First-principles data

BaYCuTe<sub>2</sub>S (Cmcm) | r2SCAN and r2SCAN+rVV10 | high-frequency relative permittivity: 7.82 | phonon contribution to the static permittivity: 6.66 | RI: 2.80 | linear birefringence: 0.115 | R (below E<sub>g</sub>): 0.224 | electronic polarizability: 27.4 Å³ per formula unit
MnPd<sub>2</sub>Ga (I4/mmm) | MACE-MPA-0 (machine-learned potential) | G<sub>VRH</sub>: 43.87 GPa | Hill-averaged Young's modulus: 119.4 GPa | elastic tensor component C<sub>11</sub>: 189.1 GPa | elastic tensor component C<sub>12</sub>: 102.3 GPa | elastic tensor component C<sub>13</sub>: 135.4 GPa | elastic tensor component C<sub>33</sub>: 163.8 GPa